Ca2PbTe3 (Immm, no. 71), light: 638, lifetime: 1, gap: G0W0, bands: semilocal
functional: AMSET (on r²SCAN's bands)
electron mobility in the cell: 52.3 cm²/(V s)
hole mobility in the cell: 60.6 cm²/(V s)